Q: What does DFT (r2SCAN) give for clinopyroxene CaMgSi<sub>2</sub>O<sub>6</sub>?
A: The unit cell volume is 439.6 Å³ and the number of formula units Z is 4.

Q: What does DFT-PBEsol give for LiIrS2 [R-3m]?
A: The unit cell volume (hexagonal axes) is 188.5 Å³, the number of formula units Z is 3 and the volume per atom is 15.71 Å³.

Q: What does DFT (r2SCAN) give for Ac1 Cd1 Rb1 Te3 [Cmcm, #63]?
A: The unit cell volume is 978.5 Å³ and the number of atoms in the cell is 24.

Task: estimate the SevenNet-0+D3(BJ) (machine-learned potential) result for calcite CaCO3 [R-3c].
Answer: unit cell volume (hexagonal axes) 371.1 Å³ and number of formula units Z 6

Q: What does GFN1-xTB (tight binding) give for C1 Ge3 [P6<sub>3</sub>mc, #186]?
A: The unit cell volume is 148.6 Å³ and the number of formula units Z is 2.

Q: What does rev-vdW-DF2 give for As3 Sc4 Se1 [Cmmm, #65]?
A: The unit cell volume (Z = 2) is 324.2 Å³ and the volume per atom is 20.26 Å³.

Q: What does DFT (r2SCAN) give for La2Ir4ZnAs3 [P-4m2]?
A: The unit cell volume is 184.7 Å³, the number of atoms in the cell is 10 and the volume per atom is 18.47 Å³.

Q: What does DFT (r2SCAN) give for spinel Co<sub>3</sub>O<sub>4</sub>?
A: The unit cell volume (Z = 8) is 521.9 Å³.

Task: estimate the r2SCANh result for Hf1 O4 Sn1 [P2/c, #13].
Answer: unit cell volume (12 atoms) 144.0 Å³

Task: estimate the PET-MAD-S 1.6 (machine-learned potential) result for HfRh [P4/mmm].
Answer: unit cell volume 34.72 Å³ and number of formula units Z 1

Task: estimate the SOGGA result for Al4 As3 Ga2 P3 [P-4m2, #115].
Answer: unit cell volume (12 atoms) 256.5 Å³

Q: What does DFT-PBE give for As1 Ba1 Ca1 O6 Y1 [F-43m, #216]?
A: The unit cell volume (40 atoms) is 543.5 Å³.

Q: What does MACE-MPA-0 (machine-learned potential) give for Pd3 Pt2 [I4/mmm, #139]?
A: The unit cell volume (Z = 2) is 154.5 Å³.

Q: What does EAM (force field) give for Au2 Cu3 [Fdd2, #43]?
A: The unit cell volume (40 atoms) is 562.0 Å³.

Q: What does r2SCAN+SOC give for B2 Ca1 Ir2 [Fddd, #70]?
A: The unit cell volume (40 atoms) is 584.7 Å³.

Task: estimate the DFT (r2SCAN) result for ZnHfF6 [Fm-3m].
Answer: unit cell volume 513.7 Å³ and number of atoms in the cell 32

Task: estimate the r2SCAN+rVV10 result for Na2 O6 Te1 Ti1 [R3, #146].
Answer: unit cell volume (hexagonal axes, Z = 3) 365.4 Å³

Q: What does DFT-PBEsol give for Ba1 Sb1 Tl1 [P6<sub>3</sub>mc, #186]?
A: The unit cell volume (Z = 2) is 222.9 Å³.

Task: estimate the DFT (r2SCAN) result for Cu1 Sn1 Ti2 [P4/mmm, #123].
Answer: unit cell volume 66.72 Å³, number of formula units Z 1 and volume per atom 16.68 Å³

Q: What does SevenNet-l3i5 (machine-learned potential) give for In3 Pd2 [C2/m, #12]?
A: The unit cell volume is 208.1 Å³ and the number of atoms in the cell is 10.

Q: What does MACE-MPA-0 (machine-learned potential) give for O2 Sc2 Sn1 [I4/mmm, #139]?
A: The unit cell volume is 174.0 Å³ and the number of atoms in the cell is 10.

Q: What does DFT (r2SCAN) give for NbGa26As27 [F-43m]?
A: The unit cell volume is 4949 Å³ and the number of atoms in the cell is 216.

Task: estimate the DFT (r2SCAN) result for Sc3SiS2 [Immm].
Answer: unit cell volume 224.4 Å³, number of atoms in the cell 12 and volume per atom 18.70 Å³

Q: What does DFT-PBEsol give for Ag2 Ni1 Sn1 [Pmm2, #25]?
A: The unit cell volume is 129.3 Å³ and the number of formula units Z is 2.

Q: What does DFT-PBEsol give for Cd2LaInSi [I4mm]?
A: The unit cell volume (Z = 2) is 229.5 Å³ and the volume per atom is 22.95 Å³.

Q: What does DFT-PBEsol give for As1 Cs2 F6 Na1 [Fm-3m, #225]?
A: The unit cell volume (40 atoms) is 692.3 Å³.

Task: estimate the DFT-PBEsol result for Ge2 Se3 Sn2 Te1 [Cm, #8].
Answer: unit cell volume (16 atoms) 402.3 Å³

Q: What does DFT (LDA) give for Ir1 Rh1 Sn1 Ti1 [I-4m2, #119]?
A: The unit cell volume is 121.5 Å³, the number of atoms in the cell is 8 and the volume per atom is 15.19 Å³.

Q: What does DFT (r2SCAN) give for CaScIO6 [P-31c]?
A: The unit cell volume (Z = 2) is 239.2 Å³.

Task: estimate the DFT-PBEsol result for N2 Ti1 Zr1 [R3m, #160].
Answer: unit cell volume (hexagonal axes) 159.9 Å³ and number of formula units Z 3

Task: estimate the DFT-PBEsol result for Be4 Hg2 Se1 Te5 [P3m1, #156].
Answer: unit cell volume 300.6 Å³ and number of atoms in the cell 12

Q: What does GFN1-xTB (tight binding) give for GaAlPAs [P3m1]?
A: The unit cell volume is 179.4 Å³, the number of formula units Z is 2 and the volume per atom is 22.43 Å³.